Computed values

Task: estimate the DFT-r2SCAN result for Ga3Ti4Zn [Fmmm, no. 69].
Answer: calculated VBM–CBM gap 0.0 eV

Task: estimate the r2SCAN+rVV10 shifted to the HSE06 gap result for C12H6Br4O4S [C2/c, no. 15].
Answer: long-wavelength limit of the optical refractive index n_∞ 1.87, electronic dielectric constant 3.51, real part of the complex refractive index at 589 nm 1.93, birefringence Δn at long wavelengths 0.227, birefringence Δn at 589 nm 0.249 and Abbe number V_d 20

Task: estimate the r2SCAN and r2SCAN+rVV10 result for Mg5STe4 [I-4m2, no. 119] (remark: signs depend on the cell's orientation).
Answer: Pockels coefficient r13 0.83 pm/V and Pockels coefficient r51 0.73 pm/V

Q: What does r2SCAN+rVV10 give for Bi3SbSe3 [P21/m, no. 11]?
A: The effective mass of holes in the b direction is 0.14 mₑ, the c-axis hole effective mass is 0.24 mₑ and the m_h* normal to the bc plane is 0.31 mₑ.

Q: What does DFT-r2SCAN give for Ga4YZr [I-4m2, no. 119]?
A: The distance between nearest gallium atoms is 2.32 Å, the distance between the nearest zirconium and gallium atoms is 3.07 Å and the distance between the nearest yttrium and gallium atoms is 3.09 Å.

Task: estimate the DFT-r2SCAN result for MgO2Zn [Pmc21, no. 26].
Answer: electron Fröhlich parameter α_e 1.13, E_b (electron polaron) 88 meV, electron-polaron mass m_pol 0.37 mₑ, hole Fröhlich parameter α_h 3.97, polaron binding energy for holes 325 meV and effective mass of the hole polaron 12 mₑ

Q: What does r2SCAN with HSE06's shift give for amorphous Hf0.74Sr0.26O1.74 (remark: a learned potential made the glass)?
A: The calculated band gap energy by the Tauc method is 5.479 eV and the RI at 633 nm is 1.993.

Task: estimate the DFT-r2SCAN result for BRh4Si [C2/c, no. 15].
Answer: Drude plasma energy ħΩ_p 4.05 eV, Fermi velocity v_F (rms) 3.91 ×10⁵ m/s, λ × ρ_0 12.9 ×10⁻¹⁶ Ω m², plasma frequency along the direction where it is lowest 3.82 eV, maximum plasma energy ħω_p 4.44 eV and resistivity–mean free path product along the best axis 11.2 ×10⁻¹⁶ Ω m²